DFT results

r2SCAN+rVV10 run on HfW4Se10 [P-3m1, no. 164] finished: cell parameter a = 3.439 Å, lattice parameter c = 31.51 Å, theoretical density = 8.764 g cm⁻³, mean nearest-neighbour distance = 2.568 Å
HSE06 run on SrAg2SnS4 [I222, no. 23], -0.8% uniaxial deformation along [010] finished: cell parameter a = 6.905 Å, b-axis length = 7.159 Å, lattice parameter c = 7.842 Å, theoretical density = 4.715 g cm⁻³, mean nearest-neighbour distance = 2.515 Å, shortest Sr–neighbor distance in the first coordination shell = 3.196 Å